First-principles data

Crystal	Symmetry	Case	Functional	Remark	Result
RaCuSi2O6	I4/mmm	-	r²SCAN+U	-	atomic volume 14.4 Å³ per atom
tetragonal CuInSe2 (101) on a tetragonal MgF2 (110) substrate	-	-	r²SCAN+rVV10	-	work of separation per unit area 0.571 J m⁻²; shortest interatomic distance across the interface 2.29 Å; interface dipole potential 0.449 eV
Zn2GeSiN4	I-4	Al on Ge's site, in equilibrium with the phases into which the crystal would decompose	r²SCAN with HSE06 band edges	further charges may be stable	defect formation energy ΔHD,q (q = +1, EF = EV) 2.52 eV; defect formation energy ΔHD,q (q = 0, EF = EV) 2.20 eV; defect formation energy ΔHD,q (q = -1, EF = EV) 2.78 eV
TaP	I41md	+2% uniaxial strain along [001]	HSE	-	elastic strain energy 5.226 meV per atom; σ (uniaxial, tension positive) 5.348 GPa